Computed values

We ran r²SCAN on PdTh2 in I4/mcm and found that its crystal density is 11.86 g/cc, its decomposition energy ΔEd (compound minus competing phases) is 1 meV per atom, its cohesive energy of the solid is 5.84 eV atom⁻¹ and its N(EF) is 0.97 per eV per atom.
When LiNbO24P6Ti3 in R3 is calculated with r²SCAN, the average atomic basin volume of lithium from Bader analysis is 4.3 Å^3, the average atomic basin volume of titanium from Bader analysis is 6.7 Å^3, the average atomic basin volume of niobium from Bader analysis is 8.8 Å^3, the average atomic basin volume of phosphorus from Bader analysis is 2.8 Å^3 and the average atomic basin volume of oxygen from Bader analysis is 16.3 Å^3.
We ran r2SCAN+rVV10 on Br6CsGaZr in P-31c and found that its electron effective mass in the ab plane is 9.9 m0 and its effective mass of electrons along the crystallographic c axis is 34 m0.
We ran r2SCAN+rVV10 on CdCsLuTe3 in Cmcm (evaluated at temperature T = 300 K) and found that its phonon frequency below which 50% of the heat is carried is 31 1/cm and its phonon frequency below which 90% of the heat is carried is 75 1/cm.
We ran r2SCAN with HSE06 band edges on the P_Cr defect in magnesium chromate(VI) (MgCrO4) in Cmcm (remark: further charges may be stable) and found that its ε(0/-) − Ev is 1.99 eV and its Ec − ε(0/-) is 1.80 eV.
When AgInSeTe in Cc is calculated with r²SCAN, the large-polaron binding energy for holes is 7 meV and the electron Fröhlich polaron binding energy is 3 meV.
We ran r2SCAN+rVV10 on zirconium pentatelluride (ZrTe5) in Cm and found that its elastic constant C44 is 11.5 GPa, its elastic constant C55 is 4.6 GPa, its elastic constant C66 is 24.8 GPa, its elastic constant C15 is 1.0 GPa, its elastic constant C25 is 0.0 GPa and its elastic constant C35 is 1.0 GPa.
We ran HSE06 + spin-orbit coupling on n-type carriers in bismuth indate (BiInO3) in Pnma and found that its S (300 K, doping 1e+18 cm⁻³) is -544 μV/K, its S (300 K, doping 1e+19 cm⁻³) is -349 μV/K, its S (300 K, doping 1e+20 cm⁻³) is -179 μV/K and its S (300 K, doping 1e+21 cm⁻³) is -72 μV/K.